Task: estimate the r2SCAN result for Ba2 Sn1 (001) (No. 62) (Ba termination above Sn).
Answer: displacement of surface barium atoms away from the middle of the slab -0.12 Å